compound	space group	case	method	remark	result	experiment
triclinic Sn(IO3)4	P-1, triclinic	Ga incorporated on the Sn sublattice	r2SCAN+rVV10 with HSE06 band edges	-	ZPL of the conduction-band-to-defect transition (initial charge state 0) 3.42 eV; Franck-Condon shift dFC for capture of an electron by a center of charge 0 1.31 eV; mean phonon energy ħω for electron capture at q = 0 46 meV; lower bound on the HR factor for electron capture at charge 0 28.4; configuration-coordinate crossing-point barrier for electron capture by the 0 charge state 0.85 eV; vertical emission energy for radiative electron capture by the 0 state 2.11 eV	-
orthorhombic AlPSe4	I222, orthorhombic	-	r2SCAN+rVV10	-	specific heat at constant volume at 298 K 0.358 kJ/(kg K)	-
trigonal CuNiAlF6	P-31c, trigonal	-	r2SCAN+U	-	max. atomic-sphere spin moment ms 1.73 μ_B	-
cubic Fe3Ga	Pm-3n, cubic	-	r2SCAN	-	DOS at EF 0.54 per eV per atom	-
cubic La3Cu3Sb4	I-43d, cubic	Cr incorporated on the Cu sublattice	r2SCAN with HSE06 band edges	-	no. of unpaired electrons for defect charge 0 5	-
RhPCl2	-	Te incorporated on the P sublattice in a sheet, 1 in 9	MS1	doubtful	E_vac − E_VBM 5.72 eV	-
orthorhombic Hf2ZrNiIr2Al3	Amm2, orthorhombic	-	r2SCAN	-	elastic tensor component C44 80.4 GPa; elastic tensor component C55 114 GPa; elastic tensor component C66 110 GPa	-
EuCrAmSnO6	F-43m	-	r2SCAN+U	-	absorptive part of the interband relative permittivity at 0.5 eV 6.3; absorptive part of the interband relative permittivity at 0.75 eV 0.37; absorptive part of the interband relative permittivity at 1 eV 0.10; absorptive part of the interband relative permittivity at 1.25 eV 0.00; absorptive part of the interband relative permittivity at 1.5 eV 0.00; absorptive part of the interband relative permittivity at 2 eV 0.01	-
monoclinic SrAu2Ga3	C2/m, monoclinic	-	r2SCAN	-	⟨q_Bader⟩(Sr) 1.43 e; ⟨q_Bader⟩(Au) -1.14 e; ⟨q_Bader⟩(Ga) 0.28 e	-
CaNiRhP2	I4/mmm	-	r2SCAN	-	heat of formation -0.96 eV atom⁻¹	-
monoclinic ordered KHg0.5Cd0.5F3	P21/c, monoclinic	-	r2SCAN+SOC	-	valence-band spin-splitting energy 0.00 meV; spin-splitting parameter α of the valence band 0.00 eV Å; conduction-band spin splitting Δc 0.00 meV; k-linear conduction-band spin-splitting coefficient 0.00 eV Å	-
cinnabar CdTe	P3121, trigonal	-	B3LYP	-	computed VBM–CBM gap 1.26 eV	CdTe (F-43m): band gap = 1.45 eV (bulk)
MoCo5PtAl	Amm2	-	PBEsol+DMFT	-	largest screened d-shell local moment in the paramagnetic phase 0.375 μ_B; largest instantaneous d-shell magnetic moment 1.779 μ_B; QP mass enhancement 1.593	-
monoclinic Na3Ga3VO8	C2/m, monoclinic	-	r2SCAN+U	-	conduction-band density-of-states effective mass 8.2 m_0; Nc at room temperature 5.8e+20 per cm³; CB1–CB2 separation within the CBM spin channel 0.09 eV; hole effective mass 18 m_0; hole density-of-states effective mass 13 m_0; effective DOS Nv (T = 300 K) 1.2e+21 per cm³	-
rhombohedral CsAcS2	R-3m, rhombohedral	-	r2SCAN+rVV10	-	shear modulus 20.7 GPa; Young's modulus 52.6 GPa; Poisson's ratio (μ) 0.27; crystallographic density Dx 5.09 g/cm^3; bulk modulus 38.4 GPa; universal elastic anisotropy (AU) 0.66	-
monoclinic Mg(H2PO4)2·2H2O	P21/c, monoclinic	free holes	HSE06+SOC	The holes are so heavy that they may hop rather than move in bands, which the calculation assumes	maximum PF/τ at room temperature 6.1 ×10¹⁰ W/(m K² s); maximum PF/τ at 600 K 5.3 ×10¹⁰ W/(m K² s); maximum PF/τ at 900 K 4.4 ×10¹⁰ W/(m K² s)	-
monoclinic Ti2Nb4N3	Cm, monoclinic	-	r2SCAN	-	electron-phonon coupling constant λ 0.305; mean free path le of conduction electrons at room temperature 6.370 nm	-
orthorhombic SnVO4	Cmmm, orthorhombic	-	r2SCAN+U	-	incompressibility 234 GPa	-
tetragonal ordered Cs0.5Rb0.5Ta2O5F	I-4m2, tetragonal	-	r2SCAN	with most of the surface rearranged	equilibrium crystal shape (ECS) elongation 1.03	-
monoclinic MgMo2O7	P21/c, monoclinic	start: r²SCAN	GW (G0W0@r2SCAN)	-	computed VBM–CBM gap 6.38 eV	-
(116)-oriented tetragonal Ni3Pt4Zn surface	I4/mmm, tetragonal	-	r2SCAN	-	specific surface energy 1.90 J/m^2	-
orthorhombic AgNb14O36	Immm, orthorhombic	-	HSE06	-	computed Eg (direct) 0.49 eV	-
rhombohedral CaSb2Te4	R-3m, rhombohedral	negative charge carriers (e⁻)	r2SCAN+SOC	The undoped crystal's own electrons and holes change the coefficient by 10 μV/K or more up to 10¹⁸ per cm³ at 600 K and up to 10¹⁹ at 900 K, and the second set's often at heavier doping and lower temperature too. Those values hang on the gap, and on giving electrons and holes the same relaxation time. r2SCAN usually makes a gap too narrow. HSE06 gives these bands a gap of 0.53 eV	highest power factor normalised by the relaxation time at room temperature with a Seebeck coefficient of magnitude no less than 100 microvolts per K 2.2 ×10¹⁰ W/(m K² s)	-
sulvanite Cu3NbS4	P-43m, cubic	at 300 K	r2SCAN	-	ω at 50% κph accumulation (100 nm grains) 53 1/cm; ω at 90% κph accumulation (100 nm grains) 130 1/cm	-
rhombohedral YRh3	R-3m, rhombohedral	-	r2SCAN	-	absorption cross section per particle volume (C_abs/V) for a small sphere immersed in water, 400 to 700 nm 12 μm²/μm³; absorption cross section per particle volume (C_abs/V) for a small sphere immersed in water, 700 to 1350 nm 3.2 μm²/μm³	-
(11-20)-oriented WC-type ZrSe surface	-	21.2 Å film	HSE06	doubtful: it includes the strain energy of another functional's geometry	specific surface energy 1.59 J/m^2	-
monoclinic ZnBeTe2	Cm, monoclinic	-	r2SCAN+rVV10 and r2SCAN	signs depend on the cell's orientation	piezoelectric tensor component e11 0.12 C m⁻²; piezoelectric tensor component e12 -0.03 C m⁻²; piezoelectric tensor component e13 0.03 C m⁻²; piezoelectric tensor component e15 0.11 C m⁻²; piezoelectric tensor component e24 0.00 C m⁻²; piezoelectric tensor component e26 -0.04 C m⁻²	-
In0.375Ga0.625As0.875Sb0.125/Al0.125Ga0.875As0.625Sb0.375 heterojunction, pseudomorphic on InP(001)	-	-	HSE06+SOC	-	conduction band offset of the second layer with respect to the first layer 0.424 eV; valence band offset of the first layer with respect to the second layer -0.117 eV; computed bandgap of the first layer 0.502 eV; computed bandgap of the second layer 0.809 eV	-
Cu2MgSe2	Pnnm	-	r2SCAN	-	heat of formation -0.61 eV atom⁻¹	-
rhombohedral Li2SeI6	R-3, rhombohedral	free-standing 2D crystal, 2 layers	r2SCAN+D3(BJ)	-	cleaving energy 0.22 J/m^2	-
monoclinic Ba3Pd2Bi4	C2/m, monoclinic	-	r2SCAN+rVV10	-	⟨q_Bader⟩(Ba) 1.29 e; ⟨q_Bader⟩(Pd) -0.74 e; ⟨q_Bader⟩(Bi) -0.60 e	-
tetragonal Sr2Cu4AgSb3	P-4m2, tetragonal	-	r2SCAN	-	orbital-resolved DOS at EF for Sr 4d (eV⁻¹ per Sr atom) 0.23; orbital-resolved DOS at EF for Cu 3d (eV⁻¹ per Cu atom) 0.11; orbital-resolved DOS at EF for Ag 4d (eV⁻¹ per Ag atom) 0.038; orbital-resolved DOS at EF for Sb 5s (eV⁻¹ per Sb atom) 0.016; orbital-resolved DOS at EF for Sb 5p (eV⁻¹ per Sb atom) 0.39	-